DFT results

Task: estimate the HSE06, as a correction to r2SCAN+rVV10 result for the (20-1) surface of α-Ga4GeO8.
Answer: surface IP (HSE06) 10.12 eV and E_vac − E_C (HSE06) 5.80 eV